DFT results

formula, symmetry, functional, result
BaCuZnF7, #11, r2SCAN, unit cell volume (Z = 2) 263.6 Å³; volume per atom 13.18 Å³
BaIn2As2, P63/mmc, r2SCAN, unit-cell volume 303.4 Å³; number of atoms in the cell 10
BePbSSe, R3m, r2SCAN, cell volume V (hexagonal axes) 311.7 Å³; number of formula units Z 3; volume per atom 25.97 Å³
KTl2AgH4, #44, r2SCAN, unit cell volume 302.7 Å³; number of formula units Z 2; volume per atom 18.92 Å³
Nb2IrPt5, I4/mmm, HSE12s, cell volume V 244.2 Å³; number of formula units Z 2
AgSr2O3, #71, r2SCAN, cell volume 187.9 Å³; number of atoms in the cell 12
TiRuAl2, F-43m, PBEsol, unit cell volume (16 atoms) 226.4 Å³; volume per atom 14.15 Å³
FePd2PtNi4, P2/m, MACE-MPA-0 (machine-learned potential), volume of the unit cell (24 atoms) 310.9 Å³